DFT results

Crystal  Space group  Functional  Optical absorption per unit volume of a small spherical particle in water between 400 and 700 nm [μm²/μm³]  Optical absorption per unit volume of a small spherical particle in water between 700 and 1350 nm [μm²/μm³]
Zr₁₀Sn₇  P-31m  DFT (r2SCAN)  15  5.6
hexagonal rhenium diboride  P6₃/mmc  DFT (r2SCAN)  7.8  10
MgRh₃  Imm2  DFT (r2SCAN)  10  2.8
Ca₃Ag₂Al₇  R-3m  DFT (r2SCAN)  15  5.3